Simulation summary

r²SCAN gives Mg₃NaRbO₄ (Cm) an average volume per atom of 13.8 Å³ per atom.

r²SCAN gives ordered inverse spinel SnZn₂O₄ (P4₁22) an rms vibrational amplitude of zinc along a single axis at T = 0 K of 0.041 Å, an rms vibrational amplitude of tin along a single axis at T = 0 K of 0.031 Å and an rms vibrational amplitude of oxygen along a single axis at T = 0 K of 0.053 Å.

r²SCAN + spin-orbit coupling predicts that electrons in V₂BaO₆ (P3̄1m) has a 900 K Seebeck coefficient when doped to 1e+18 carriers per cubic centimeter of -780 μV/K, a 900 K Seebeck coefficient when doped to 1e+19 carriers per cubic centimeter of -582 μV/K, a 900 K Seebeck coefficient when doped to 1e+20 carriers per cubic centimeter of -383 μV/K and a 900 K Seebeck coefficient when doped to 1e+21 carriers per cubic centimeter of -185 μV/K.

r²SCAN+U shifted to the HSE06 gap gives Sr4Ti3MoO12 (C2/m) a refractive index at 589 nm in a direction 44° from the b axis of 3.18, a 589 nm refractive index along an indicatrix axis inclined at 6° to a of 3.88 and a refractive index at 589 nm in a direction 46° from the b axis of 4.13.

r²SCAN gives Mg8RhSn2 (Immm) a Bader volume averaged over Mg sites of 7.9 Å³, a Bader volume averaged over Rh sites of 62.2 Å³ and a Bader volume averaged over Sn sites of 54.0 Å³.

r²SCAN with HSE06 band edges gives crystalline PtZn deposited on a-ZrO₂, with 4.5 interfacial O atoms per nm² (remark: a learned potential made the glass; doubtful) a p-type Schottky barrier height of 2.714 eV.

GGA-PBEsol predicts that MgO (F-43m) has an orientation-averaged phonon thermal conductivity at 300 K of 110.3 W/(m K) and a Tr(κL)/3 at 300 K with zero isotopic mass variance of 123.1 W/(m K). When MgO (Fm-3m) is measured, the thermal conductivity is 38 W/(m K) (ceramic, 298 K).

r²SCAN predicts that PdSrBaSi (R3m) has a heat of formation of -0.60 eV/atom.

r²SCAN+rVV10 predicts that UHgTlCl₆ (P3̄1c) has an electron density-of-states effective mass of 17 m_e, an electron effective density of states (Nc) at 300 K of 1.8e+21 cm^-3, a ΔE to next CB (same spin) of 0.00 eV, an effective mass (holes) of 4.4 m_e, a hole density-of-states effective mass of 4.1 m_e and an effective valence band density of states (300 K) of 2.1e+20 cm^-3.

r²SCAN gives BaTi2O5 (C2) an index of refraction (polarization at polar angle 5° from z, azimuth 180° from x) of 2.168, an index of refraction (polarization at polar angle 85° from z, azimuth 0° from x) of 2.231 and a refractive index for light polarized along the b axis of 2.232.

HSE gives NbMgO₃F (C2/m) a calculated smallest valence-to-conduction band separation at the same k-point of 6.08 eV and a calculated SOC-corrected band gap of 6.02 eV.

r²SCAN+rVV10 predicts that Re(0001) on Al2SiO5(101) (andalusite structure) (remark: this method failed a lab check: a work of adhesion's change between two substrates) has an ideal work of separation of 1.05 J m⁻², a metal–substrate work of adhesion Wa (not exceeding 2σ_metal) of 1.05 J m⁻² and a θc of 132 deg.

r²SCAN+rVV10 predicts that Sc₃Na₃TeSe₈ (R3̄m) has a Bader volume averaged over Na sites of 9.4 Å³, a Bader volume averaged over Sc sites of 10.8 Å³, a Bader volume averaged over Te sites of 21.4 Å³ and a Bader volume averaged over Se sites of 35.3 Å³.

r²SCAN predicts that MgSrGe₂ (Pnma) has a product of resistivity and electron mean free path along the least favourable axis of 93.1 ×10⁻¹⁶ Ω m².

r²SCAN+rVV10 predicts that monolayer MoS2 on Co(10-10) has an ideal work of separation (unrelaxed) of 1.38 J m⁻², an interface distance d of 1.94 Å, a contact work function of 4.82 eV and a vacuum level with the sheet relative to that without it of 0.0569 eV.

r²SCAN predicts that AlZnAsSe (Pmn2₁) has a clamped-ion permittivity ε∞ computed with the r2SCAN functional of 7.29.

r²SCAN predicts that Ti2MoRu9 (P-3m1) has a lowest optical phonon frequency at Γ (imaginary shown as negative) of 86.04 1/cm.

r²SCAN gives Zn₃Pd₂Ce (P6/mmm) a principal component of the electric field gradient at the palladium site of -0.63 ×10²¹ V/m², a Pd quadrupolar asymmetry parameter ηQ of 0.92, a magnitude of e²qQ/h at the Pd site of 10.1 MHz, a frequency of the uppermost Pd NQR line of 2.71 MHz, a principal component of the electric field gradient at the zinc site of 5.38 ×10²¹ V/m² and a Zn quadrupolar asymmetry parameter ηQ of 0.82.

rev-vdW-DF2 predicts that AuSCl (P2₁/c) has a mass per unit volume of 5.88 g/cc and an energy relative to the most stable decomposition products of 12 meV/atom.

r²SCAN predicts that ordered Sr₀.₅Ca₀.₅Au₅ (Pmmm) has an optical absorption per unit volume of a small spherical particle in water between 400 and 700 nm of 27 μm²/μm³ and an optical absorption per unit volume of a small spherical particle in water between 700 and 1350 nm of 6.4 μm²/μm³.

r²SCAN+rVV10 predicts that MoMgSe₄ (C2/c) ((010) biaxial strain, ε = -3%) has an average volume per atom of 23.9 Å³ per atom.

r²SCAN gives Ni₁₇Ca₅Ge₈ (Amm2) a product of resistivity and electron mean free path along the least favourable axis of 52.9 ×10⁻¹⁶ Ω m².

PET-MAD-S 1.6 (machine-learned potential) predicts that BaB₂SiS₆ (P1) has an average volume per atom of 19.3 Å³ per atom.

r²SCAN+rVV10 predicts that a PdCoO₂(0001) [R3̄m]/VH₂(111) [Fm3̄m] stack, lattice match 2 has an ideal work of separation of 3.93 J m⁻², a closest atomic contact across the interface of 1.69 Å and a work function difference (PdCoO₂ minus VH₂) of -0.0875 eV.

r²SCAN+rVV10 gives C₂₀H₂₆N₄ (P1̄) an elastic constant C44 of 7.0 GPa, an elastic constant C55 of 10.5 GPa, an elastic constant C66 of 5.0 GPa, an elastic constant C14 of -1.6 GPa, an elastic constant C15 of -4.7 GPa and an elastic constant C16 of 4.1 GPa.

r²SCAN predicts that AlGaCu₂Se₄ (I4̄2m) has an average electronic contribution to the dielectric constant of 8.22. When CuAl0.5Ga0.5Se2 (alloy, I-42d) is measured, the electronic permittivity is 6.48 (single crystal, in the basal plane, from reflectivity at 3000-4000 cm-1, infrared reflectivity).

HSE gives AgTl₃K₃Br₈ (C2/m) a calculated bandgap of 0.59 eV.

GGA-PBEsol predicts that the (110) surface of LuFeNO (P4/mmm) (4.6 Å film) has an average nearest-neighbor distance of 2.152 Å, a height difference between the highest and lowest nuclei in the film of 2.562 Å and a minimum atomic pair distance r_min of 2.150 Å.

r²SCAN predicts that amorphous Fe59Cr25B11Si5 (remark: a learned potential made the glass) has a constant-volume specific heat (harmonic approximation, 500 K) of 0.489 kJ/(kg K) and a constant-volume specific heat (harmonic approximation, 600 K) of 0.495 kJ/(kg K).

r²SCAN gives Au₃Mo₂Ti₄C₃ (C2/c) a product of resistivity and electron mean free path along the least favourable axis of 54.0 ×10⁻¹⁶ Ω m².

r²SCAN+rVV10 with HSE06 band edges predicts that V_Zn in ordered Mg₀.₅Zn₀.₅Se (Cm) (on the 2a site, fractional coordinates 0.75, 0, 0.25) has an unpaired electron number in the q = +2 state of 0.00, an unpaired electron number in the q = -1 state of 1 and an unpaired electron number in the q = -2 state of 0.00.

r²SCAN predicts that YScNi2Si4 (Amm2) (remark: metallic, and in good metals electrons carry most of the heat) has a ratio of bulk to shear moduli (K/G) of 2.06, a speed of sound (longitudinal) of 6.76 km s⁻¹, a shear wave velocity of 3.67 km s⁻¹, a mean sound velocity vm of 4.10 km s⁻¹, a ΘD of 490 K and a κL,min of 1.3 W/(m K).